Computed values

CuLaRhZn in R3m
functional: MACE-MPA-0 (machine-learned potential)
unit-cell volume (hexagonal axes, 12 atoms): 239.0 Å³

high quartz (O₂Si)
functional: CHGNet 0.3.0 (machine-learned potential)
unit-cell volume (9 atoms): 126.5 Å³

LiN3 in C2/m
functional: LDA
unit-cell volume: 78.00 Å³
number of atoms in the cell: 8

HfO₄Zr in P2₁/m
functional: SevenNet-l3i5 (machine-learned potential)
unit-cell volume: 138.2 Å³
number of atoms in the cell: 12
volume per atom: 11.52 Å³

MgO₆Pb₂Te in R3̄
functional: GGA-PBE
unit-cell volume (hexagonal axes): 398.1 Å³
number of atoms in the cell: 30

NbS₂ in R3̄m
functional: r2SCAN+D3(BJ)
unit-cell volume (hexagonal axes): 178.3 Å³
number of formula units Z: 3

In3Al in P4/mmm
functional: r²SCAN
unit-cell volume: 95.35 Å³
number of formula units Z: 1

BBe₂LiS₄ in Pmn2₁
functional: HSE
unit-cell volume (Z = 2): 232.8 Å³
volume per atom: 14.55 Å³

Cu₅PdTi₂ in I4/mmm
functional: PET-OMat-S (machine-learned potential)
unit-cell volume: 218.4 Å³
number of atoms in the cell: 16
volume per atom: 13.65 Å³

Cu₄Sc₂Zn₅ in Fmmm
functional: r²SCAN
unit-cell volume: 671.4 Å³
number of formula units Z: 4
volume per atom: 15.26 Å³

Cs₂I₂ORb₂ in I4/mmm
functional: r²SCAN
unit-cell volume (Z = 2): 609.2 Å³

Bi₂Cl₈Hg₃S₂ in C2/m
functional: SevenNet-l3i5+D3(BJ) (machine-learned potential)
unit-cell volume: 801.7 Å³
number of atoms in the cell: 30
volume per atom: 26.72 Å³

C₄MoNTi₄ in R3̄m
functional: r²SCAN
unit-cell volume (hexagonal axes, Z = 3): 300.3 Å³

SeTeW in P6̄m2
functional: LDA
unit-cell volume: 130.7 Å³
number of atoms in the cell: 6

BaCu in P6₃/mmc
functional: rev-vdW-DF2
unit-cell volume (8 atoms): 276.4 Å³

Ag₂As₃In₈Sb₄Te₃ in C2
functional: r²SCAN
unit-cell volume (Z = 2): 1303 Å³

PtN2 in Pa-3
functional: MS-PBEl
unit-cell volume (12 atoms): 112.0 Å³
volume per atom: 9.335 Å³

TiAl2 in Cmmm
functional: AM05
unit-cell volume (12 atoms): 186.6 Å³
volume per atom: 15.55 Å³

MnMoTa₈ in P1̄
functional: AM05
unit-cell volume (10 atoms): 166.1 Å³

Y2MnInO6 in Pmc21
functional: r2SCAN+U
unit-cell volume (Z = 2): 265.2 Å³

Cu₅Pd₆Ta in Cmmm
functional: r²SCAN
unit-cell volume (Z = 2): 329.0 Å³

HfSnTe4 in I-4
functional: GGA-PBE
unit-cell volume (Z = 2): 493.5 Å³

CaNiGe in P4/nmm
functional: r²SCAN
unit-cell volume: 114.4 Å³
number of atoms in the cell: 6

CHf₂Ta in Imm2
functional: GGA-PBEsol
unit-cell volume (Z = 2): 129.3 Å³

Al₃H₂La₂Si in Imm2
functional: r²SCAN
unit-cell volume (16 atoms): 288.3 Å³

CSi5 in P3m1
functional: LDA
unit-cell volume: 97.78 Å³
number of atoms in the cell: 6

rock-salt HfC in Fm-3m
functional: LDA
unit-cell volume: 95.58 Å³
number of formula units Z: 4
volume per atom: 11.95 Å³

As₂Ba₅O₂ in Ima2
functional: r2SCAN+rVV10
unit-cell volume (36 atoms): 1143 Å³
volume per atom: 31.74 Å³

BaO₆PbTi₂ in I4mm
functional: GGA-PBEsol
unit-cell volume: 253.8 Å³
number of atoms in the cell: 20

FeSi₂ in Cmcm
functional: r²SCAN
unit-cell volume: 148.7 Å³
number of formula units Z: 4

HfPdZr₂ in P4/mmm
functional: GGA-PBEsol
unit-cell volume: 79.18 Å³
number of formula units Z: 1
volume per atom: 19.80 Å³

Cs4Ba3Mg10P10 in R-3m
functional: LAK
unit-cell volume (hexagonal axes, Z = 3): 2326 Å³